We ran PBEsol with spin–orbit coupling on Sr3Al2Sn2 [Immm] and found that its superconducting Tc for a Coulomb pseudopotential of 0.10 is 0.00 K and its superconducting Tc for a Coulomb pseudopotential of 0.16 is 0.00 K.

When Ti3Ru [Immm] is calculated with DFT-r2SCAN, the mean atomic volume is 16 Å³/atom.

When amorphous Zn79Ge21 oxide is calculated with r2SCAN+rVV10 (remark: a learned potential made the glass), the electronic contribution to the dielectric constant is 3.84 and the static dielectric constant (electronic + ionic) is 11.6.

When Tl6SI4 [P4/mnc] is calculated with r2SCAN+rVV10, the one-dimensional rms displacement of Tl atoms at 0 K is 0.047 Å, the one-dimensional rms displacement of S atoms at 0 K is 0.060 Å and the one-dimensional rms displacement of I atoms at 0 K is 0.052 Å.

We ran WC on half-Heusler TiPtGe and found that its calculated bandgap is 0.9 eV.

When La2Pd3Cu [Pmm2] is calculated with DFT-r2SCAN, the Im ε_inter at ħω = 3 eV is 14 and the Im ε_inter at ħω = 5 eV is 6.9.

When CdInPS [R3m] is calculated with r2SCAN with spin–orbit coupling, the intrinsic σ/τ at 600 K is 4.7e-05 ×10¹⁸ per Ω m s and the intrinsic σ/τ at 900 K is 0.0038 ×10¹⁸ per Ω m s.

We ran DFT-r2SCAN on LiBa2Cu3Sb4 [P-4m2] and found that its D(EF) is 0.35 per eV per atom.

We ran DFT-r2SCAN on K2Os3NbO12 [C2] and found that its EFG Vzz (K) is -0.86 ×10²¹ V/m², its quadrupole asymmetry parameter for potassium is 0.83, its K NQCC (absolute value) is 1.25 MHz, its highest ν_NQR(K) is 0.694 MHz, its EFG Vzz (Nb) is -4.10 ×10²¹ V/m² and its quadrupole asymmetry parameter for niobium is 0.97.

When MnCu4Au [F-43m] is calculated with r2SCAN with spin–orbit coupling, the orbital moment of Au for a-axis magnetisation is 0.017 μ_B.

We ran DFT-PBEsol on ordered TaPTe0.25Se0.75 [C2] (remark: doubtful: it relaxed to a cell whose proportions differ from the given one's by over 8%) and found that its formation enthalpy is -0.7 eV atom⁻¹.

When Rb3Pb2USe6 [C2/m] is calculated with r2SCAN+rVV10, the ΔE_hull is 0.0 meV/atom, the E_coh is 3.83 eV atom⁻¹, the crystallographic density Dx is 5.96 g cm⁻³ and the formation energy with SOC is -1.227 eV atom⁻¹.